Simulation summary

formula & symmetry & case & functional & result & observed \\
\hline
Ag$_6$S$_2$F$_3$ & P-1, no. 2 & - & r2SCAN meta-GGA & B$_0$ 53 GPa & - \\
Cs2Ni(SO4)2·6H2O & P21/c & - & r²SCAN+U shifted to the HSE06 gap & long-wavelength index of refraction 1.52; high-frequency relative permittivity 2.32; refractive index at 589 nm 1.53; long-wavelength birefringence 0.010; birefringence at 589 nm 0.010; reciprocal dispersive power 82 & refractive index = 1.5129 (at 589 nm, middle principal value, 298 K), size of the birefringence = 0.0075 (monoclinic Tutton's salt, single crystal, at 589 nm) \\
ZrV2Se4Te2 & P3m1 & spins alternating (10-10) planes & mBEEF & total magnetic moment per atom 0.00 μ_B/atom & - \\
Ti$_4$AgS$_8$ & C2/m, no. 12 & - & r2SCAN meta-GGA & mean atoms-in-molecules (AIM) charge on Ag 0.58 e; mean atoms-in-molecules (AIM) charge on Ti 1.83 e; mean atoms-in-molecules (AIM) charge on S -0.99 e & - \\
orthorhombic antiperovskite Ba$_3$GeO & - & (010) surface plane, top layer half a layer of Ba, then O and, on the other side, top layer half a layer of Ba, then BaGe & r²SCAN+rVV10 & mean surface energy γ 0.81 J/m²; mean surface stress (f$_{xx}$ + f$_{yy}$)/2 (tension positive) 0.3 N/m & - \\
Mo$_2$AgLaO$_8$ & I-4, no. 82 & - & r2SCAN meta-GGA & effective mass of conduction electrons within the a–b plane 1.3 m_e; effective electron mass in the c direction 24 m_e & - \\
MnFeRh4Ga2 & P4/mmm & - & r2SCAN meta-GGA & enthalpy of formation -0.65 eV/atom & - \\
SnSrGeO$_5$ & C2/c, no. 15 & - & r2SCAN meta-GGA & total magnetic moment per atom 0.00 μ_B/atom & - \\